Calculated properties

Fe2CoNiPt2 in Amm2
functional: PBEsol
remark: another spin order may be lower
net moment per formula unit: 8.87 μB

Zr2PS2 in R-3m
functional: r2SCAN+rVV10
net moment per formula unit: 0.00 μB

MnCo5 in P4/mmm
functional: r2SCAN
remark: doubtful
net moment per formula unit: 12.00 μB

CuBe2 in I4/mmm
functional: r2SCAN
net moment per formula unit: 0.00 μB

Ca8CdZnFe6Si16O48 in C2
functional: r2SCAN+U
remark: the magnetic order is undecided
net moment per formula unit: 8.0 μB

V6ZnAu in Pm-3
functional: optB88-vdW
remark: another spin order may be lower
net moment per formula unit: 2.22 μB

Mn2BiAs in P-6m2
functional: PBEsol
net moment per formula unit: 5.82 μB

Rh6Cd2B in Fm-3m
functional: r2SCAN
net moment per formula unit: 0.00 μB

CsMn6Ge2 in P4/mmm
functional: r2SCAN
remark: the magnetic order is undecided
net moment per formula unit: 0.00 μB

L21 Ru2VGe
functional: r2SCAN+D3
net moment per formula unit: 1.0 μB

TaTiO4 in Cmmm
functional: HSE06
net moment per formula unit: 0.99 μB

Mn4AgC2As in P-6m2
functional: r2SCAN+rVV10
remark: another spin order may be lower
net moment per formula unit: 9.75 μB